Simulation summary

Within DFT (PBE), K2PtCl6-type Rb2MoCl6 is found to have a largest atomic moment of 1.34 μB, a magnetisation of 0.09 T, a size of the spin polarisation at Fermi level of 100 % and a lead of parallel spins over the best other order of 27 meV per magnetic atom.

Within GFN1-xTB (tight binding), silicon carbide in P-6m2, no. 187 is found to have a lowest optical phonon at the zone centre (negative if imaginary) of 13.27 cm⁻¹.

Cs2GeI4Br2 in Imm2 was studied in r2SCAN with spin-orbit coupling, where its band gap with spin-orbit coupling in r2SCAN equals 0.06 eV.

Cl1 Cs1 O3 in R3m, no. 160 was studied in PBE+D3, where its calculated smallest direct gap equals 4.820 eV.

Within DFT (PBEsol), zinc-blende aluminum antimonide is found to have a longitudinal speed of sound in a polycrystal of 4.683 km/s, a transverse speed of sound in a polycrystal of 2.615 km/s and an elastic Debye temperature of 281.0 K. Experiment gives it a longitudinal speed of sound of 4.85 km/s (298 K), a transverse speed of sound of 2.84 km/s and a Debye temperature of 292 K.

Within r2SCAN+rVV10, Br4 Cl2 Mg3 in Imma, no. 74 is found to have a density of 3.42 g/cm³, an energy above competing phases of 7 meV/atom and a cohesive energy of 3.42 eV/atom.

BN in Cmme was studied in r2SCAN+D4, where its static dielectric constant equals 6. Measurements on BN (phase not stated) find a static permittivity of 7.1 (298 K, from infrared measurement).

ordered Na0.5Li0.5NbO3 in R3, no. 146 ((11-20) biaxial strain, ε_∥ = +3%, ε_⊥ = 0) was studied in DFT (PBE), where its calculated band gap equals 3.9 eV.

Li1 Pd2 Ti1 in P4/mmm, no. 123 was studied in r2SCAN meta-GGA, where its density equals 7.67 g/cm³, its energy above competing phases equals 6 meV/atom, its cohesive energy equals 4.15 eV/atom and its states at Fermi level equals 0.73 per eV per atom.

Ba2ZnBr6 in Fm-3m was studied in an independent-particle absorption spectrum (r2SCAN, shifted to HSE06's gap), where its photon energy at which absorption reaches 1 per μm equals 4.84 eV, its electronic permittivity by independent particles equals 3.83, its Abbe number equals 29.3, its spread of the onset of absorption between polarisations equals 0.00 eV and its calculated height of the onset of absorption above the band gap equals 0.55 eV.

Within r2SCAN+D3(BJ), a two-dimensional structure of ordered W0.5Mo0.5S1.5Se0.5 in Cm, no. 8 (N = 2 layers) is found to have a cleavage energy of 0.5 J/m².

Within r2SCAN+rVV10, cubic scandium trihydride is found to have a net magnetic moment of 0.0 μB per atom.